We ran DFT (r2SCAN) on orthorhombic Zr$_{2}$Ir$_{3}$Si$_{4}$ (Cmce) and found that its crystallographic density D$_{x}$ is 10.6 g cm⁻³.
We ran HSE06 with spin–orbit coupling on p-type transport in monoclinic AsTeSe$_{3}$ (P2$_{1}$/m) and found that its S (600 K, doping 1e+18 cm⁻³) is 4 μV/K, its S (600 K, doping 1e+19 cm⁻³) is 4 μV/K, its S (600 K, doping 1e+20 cm⁻³) is 3 μV/K and its S (600 K, doping 1e+21 cm⁻³) is -2 μV/K.
We ran r2SCAN+rVV10 with HSE06 band edges on P4/nmm WO$_{3}$ (001) covered by I4/mmm Mn$_{2}$Au (001) (remark: this method failed a lab check: a barrier's change between two metals on one substrate) and found that its n-type Schottky barrier height is -0.64 eV and its p-type Schottky barrier height is 2.30 eV.
When monoclinic Ga$_{2}$S$_{2}$Te (Cc) (+1.5% uniaxial strain along [100]) is calculated with DFT (LDA), the calculated smallest valence-to-conduction band gap at the same k-point is 1.543 eV.
We ran DFT (r2SCAN) on GeSi4C2 (Cm) and found that its a-axis length is 5.857 Å, its b-axis lattice constant is 3.382 Å and its lattice parameter c is 20.41 Å.
We ran DFT (r2SCAN) on monoclinic Cu$_{3}$AlO$_{6}$ (C2/m) and found that its mean atomic volume is 9.7 Å3/atom.
When P21/c SrNb2O6(101) on P63mc CdS(10-10) is calculated with r2SCAN+rVV10, the work of separation (WoS) is 0.56 J m-2, the shortest interatomic distance across the interface is 2.26 Å and the interface dipole is -0.38 eV.
We ran DFT (r2SCAN) on tetragonal Zr$_{2}$CoAu (P4/mmm) and found that its V$_{zz}$(Zr) is 1.66 ×10²¹ V/m², its (V$_{xx}$ − V$_{yy}$)/V$_{zz}$ at the Zr site is 0.00, its magnitude of the Zr quadrupole coupling constant is 7.06 MHz, its highest zero-field quadrupole resonance frequency of the Zr nuclei is 2.12 MHz, its V$_{zz}$(Co) is 1.94 ×10²¹ V/m² and its (V$_{xx}$ − V$_{yy}$)/V$_{zz}$ at the Co site is 0.00.
When TaOBr2 (C2/m) is calculated with r2SCAN+rVV10, the electron effective mass along the b axis is 0.42 mₑ, the electron effective mass at 7° from the c axis is 1.2 mₑ and the CB effective mass m$_{e}$* at 7° from the a* direction is 5.5 mₑ.
We ran MS-PBEl on rhombohedral ZnGeAs$_{2}$ (R3m) and found that its DOS within ~0.2 eV of E$_{F}$ is 0.149 states/eV per atom.
We ran DFT (r2SCAN) on rhombohedral RbNa$_{2}$Cu$_{3}$As$_{2}$ (R$\bar{3}$m) and found that its mean atomic volume is 21.6 Å3/atom.
When tetragonal NdHO (P4/nmm) (at 300 K) is calculated with DFT (r2SCAN), the median phonon mean free path for heat conduction is 130 nm, the median velocity of the phonons responsible for heat conduction is 2.9 km/s and the median τ$_{ph}$ (heat carriers) is 34 ps.